First-principles data

Crystal, Symmetry, Case, Method, Result
OsRhPtNi, Pmmm, +3.6% biaxial strain in the (010) plane, PBEsol, calculated band gap Eg 0.0 eV
AgMn2GeTe4, I-42m, at 300 K, r2SCAN+rVV10, cubic anharmonic force as a percentage of the harmonic force at classical thermal displacements 25; percent of heat-carrying phonon scattering due to four-phonon processes 28; percentage contribution of tunneling to thermal conductivity 5
In4SbS8, Cm, -, r2SCAN+rVV10, cell volume per atom 25 Å³ per atom
SrCoSeO6, C2, -, r2SCAN+U, elastic shear modulus 58.7 GPa; Young's modulus of elasticity 151 GPa; Poisson's ratio 0.29; mass density 4.82 g/cc; bulk modulus −V(∂P/∂V) 114 GPa; A^U 1.2
Rb2WBr6, C2/m, -, r2SCAN+U+rVV10, mean phonon frequency ⟨ω⟩ for Rb atoms 55 1/cm; mean phonon frequency ⟨ω⟩ for W atoms 130 1/cm; mean phonon frequency ⟨ω⟩ for Br atoms 105 1/cm
Sm3Ru2Ge4, C2/m, -, r2SCAN, per-atom electron population of the occupied Sm(5d) states 2.2; band center ε_5d − EF of occupied Sm states -2.42 eV; per-atom electron population of the occupied Ru(4d) states 7.4; band center ε_4d − EF of occupied Ru states -2.35 eV; per-atom electron population of the occupied Ge(4s) states 1.4; band center ε_4s − EF of occupied Ge states -8.84 eV
SbXeF7, P21/c, -, r2SCAN+rVV10 shifted to the HSE06 gap, n at 589 nm along the indicatrix axis 25° from the crystallographic c axis 1.47; principal refractive index at 589 nm (32° from a) 1.53; refractive index n along [010] at λ = 589 nm 1.68
BaAgPO4, P-42c, -, PBEsol, cell volume per atom 19 Å³ per atom
Au2O(SeO3)2, Pba2, -, r2SCAN+rVV10, hull distance 5 meV per atom; crystal binding energy relative to isolated atoms 3.50 eV atom⁻¹; mass density 7.03 g/cc; formation energy per atom including spin-orbit coupling -0.519 eV atom⁻¹
SrInAsO, P63mc, at 600 K, r2SCAN, 50% thermal conductivity accumulation frequency 52 1/cm; 90% thermal conductivity accumulation frequency 124 1/cm
2H-MoS2, -, Zr substitutional on Mo, r2SCAN+rVV10 with HSE06 band edges, "zero-phonon line for hole capture in charge state -2 0.77 eV; lattice relaxation energy for hole capture by the -2 charge state 0.01 eV; Eem (radiative h⁺ capture, initial charge -2) 0.76 eV; 300 K emission peak width (FWHM) for capture of a VBM hole by the -2 charge state 0.06 eV"
Sc2Fe3Cu, P63/mmc, -, r2SCAN, volume-normalized absorption cross section of a small nanosphere in water (400–700 nm) 16 μm²/μm³; volume-normalized absorption cross section of a small nanosphere in water (700–1350 nm) 5.2 μm²/μm³
C8H24AsInSi2, P-1, -, r2SCAN+rVV10, effective mass of holes in a direction inclined at 11° to [111] 16 m_e; effective mass of holes at 18° to the ab-plane normal 22 m_e; effective mass of holes in a direction inclined at 5° to [1−10] 33 m_e
O3-LiCrO2, -, at 300 K, r2SCAN+U, median free path of the heat carriers 18 nm; κ-weighted median phonon speed 4.7 km s⁻¹; τ_median of heat-conducting phonons 3.5 ps
NbSeS, P-3m1, 4 + 4 superlattice, rev-vdW-DF2, calculated band gap Eg 0.0 eV
Tl3InSb2Te2Se4, P-3m1, -, r2SCANh, cell volume per atom 30 Å³ per atom